Computed values

Q: What does r2SCAN with HSE06 band edges give for Ca incorporated on the Na sublattice in β-sodium tetrahydroborate (No. 137) (chemical potentials set by the host's decomposition products)?
A: The formation energy with the Fermi level at midgap is 0.10 eV.

Q: What does r2SCAN give for amorphous Hf16.2La13.6Al7O63.2 (remark: a learned potential made the glass)?
A: The total dielectric constant (electronic + ionic) is 19.354.

Q: What does r2SCAN give for Y2Cu3AlGe4 (P-4m2)?
A: The ε1 at 633 nm is 3.2 and the imaginary part of the dielectric function at 633 nm is 23.

Q: What does r2SCAN give for La2PdCu4Ge3 (P-4m2)?
A: The reflectivity for light of wavelength 450 nm is 46 %, the reflectivity for light of wavelength 550 nm is 51 %, the reflectivity for light of wavelength 633 nm is 53 % and the reflectivity for light of wavelength 650 nm is 54 %.

Task: estimate the PBE+D3 result for L12 trinickel silicide.
Answer: aggregate shear modulus 117 GPa, effective isotropic Young modulus Y 301 GPa, Poisson coefficient ν in the isotropic approximation 0.287, elastic stiffness c11 343 GPa, elastic stiffness c12 182 GPa and elastic stiffness c13 182 GPa
In the lab, it shows a Young's modulus of 139.3 GPa.

Q: What does r2SCAN+SOC give for KTlPdCl3Br (No. 6)?
A: The formation energy from the elements is -1.25 eV per atom.

Q: What does r2SCAN with HSE06 band edges give for a Sn-on-Cu antisite defect in černýite (CCdTS) (remark: further charges may be stable)?
A: The zero-phonon energy for electron capture at a centre of charge +2 is 0.84 eV, the reorganization energy for electron capture by the q = +2 defect is 0.36 eV, the mean phonon energy ħω for electron capture at q = +2 is 30 meV, the lower limit of the Huang-Rhys parameter for electron capture at q = +2 is 12.1, the classical barrier for nonradiative electron capture in the +2 charge state is 0.15 eV and the Eem (radiative e⁻ capture, initial charge +2) is 0.47 eV.

Q: What does r2SCAN give for Mn2Fe4Ge2C (No. 69)?
A: The intraband plasma frequency is 2.43 eV, the root mean square (RMS) electron velocity on the Fermi surface is 2.60 ×10⁵ m/s, the product of resistivity and mean free path is 23.8 ×10⁻¹⁶ Ω m², the smallest intraband plasma frequency is 2.15 eV, the ωp,max is 2.80 eV and the best-axis ρλ is 20.0 ×10⁻¹⁶ Ω m².

Q: What does r2SCAN give for SrAuGa (No. 44)?
A: The ε1 at 633 nm is -1.2 and the imaginary part of the dielectric function at 633 nm is 17.

Q: What does r2SCAN give for ScV4Ru5 (No. 123)?
A: The total magnetic moment per atom is 0.00 μB per atom.

Task: estimate the r2SCAN result for La3Y7 (No. 12) (remark: metallic, and in good metals electrons carry most of the heat).
Answer: B/G 1.59, speed of longitudinal sound waves 3.45 km s⁻¹, shear sound velocity 2.02 km s⁻¹, average sound velocity 2.24 km s⁻¹, Debye temp. 204 K and glass limit of κ_lat 0.39 W m-1 K-1

Q: What does r2SCAN+rVV10 give for amorphous Si29B27Al25Ge19 oxide (remark: a learned potential made the glass; this method failed its lab check; its conductivities tend to be low)?
A: The Allen-Feldman thermal conductivity at 600 K is 0.868 W m-1 K-1.